DFT results

* DyPd2Si2(101) in I4/mmm, outermost layer half a plane of Dy, subsurface Pd: r2SCAN tensile surface stress τ averaged over in-plane directions 0.7 N/m
* ZrCuSi2(100) in P4/nmm, outermost layer ZrCuSi2, subsurface ZrCuSi2: r2SCAN tensile surface stress τ averaged over in-plane directions 0.8 N/m
* Zr8O3N(001) in C2/m, outermost layer half a plane of O, subsurface 2 Zr: r2SCAN tensile surface stress τ averaged over in-plane directions 0.3 N/m
* monoclinic CoGe(31-2) in C2/m, outermost layer Ge, subsurface CoGe: r2SCAN tensile surface stress τ averaged over in-plane directions 2.3 N/m
* beta-Ta3Ge(001), outermost layer Ge (out of TaGe), subsurface Ta (out of TaGe) and Ta: r2SCAN tensile surface stress τ averaged over in-plane directions 2.1 N/m
* β-BaB4O7(001), outermost layer BaB2O3 (out of BaB4O3), subsurface 2 B (out of BaB4O3), 4 O, 4 O, BaB4O3 and BaB4O3: r2SCAN tensile surface stress τ averaged over in-plane directions 0.7 N/m
* Fe7Al2 in P-3m1, (10-10) surface, ending in half a plane of Fe over Fe2Al: r2SCAN tensile surface stress τ averaged over in-plane directions 1.0 N/m
* DyPd2Sn(100) in Fm-3m, outermost layer half a plane of Pd, subsurface DySn: r2SCAN tensile surface stress τ averaged over in-plane directions 1.5 N/m
* PrTi2Al20(110) in Fd-3m, outermost layer half a plane of TiAl, subsurface 2 Al: r2SCAN tensile surface stress τ averaged over in-plane directions 2.0 N/m
* Tb2Ni2In(110) in Cmmm, outermost layer Tb, subsurface Ni: r2SCAN tensile surface stress τ averaged over in-plane directions 1.5 N/m
* rock-salt HfN in Fm-3m, (100) surface, ending in HfN over HfN: r2SCAN tensile surface stress τ averaged over in-plane directions 4.4 N/m
* Fe3Rh4Zn(10-11) in R-3m, outermost layer half a plane of Zn, subsurface Rh: r2SCAN tensile surface stress τ averaged over in-plane directions 2.4 N/m
* NbRhP(210) in Pnma, outermost layer P, subsurface Nb: r2SCAN tensile surface stress τ averaged over in-plane directions 2.4 N/m
* Sr3Ag4In4(100) in Immm, outermost layer Sr3Ag4In4, subsurface Sr3Ag4In4: r2SCAN tensile surface stress τ averaged over in-plane directions 0.5 N/m
* ThSe2 in Pnma, (001) surface, ending in Se over Th: r2SCAN+rVV10 tensile surface stress τ averaged over in-plane directions 0.3 N/m
* nisbite (NiSb2), (100) facet, outermost layer half a plane of Ni, subsurface Sb: r2SCAN tensile surface stress τ averaged over in-plane directions 0.9 N/m